chalcopyrite MgSiAs2 (#122); G0W0@r2SCAN (with r2SCAN's spin-orbit coupling added); theoretical minimum direct band gap (G0W0+SOC): 2.08 eV; theoretical direct QP gap minus fundamental QP gap (G_0W_0, SOC included): 0.00 eV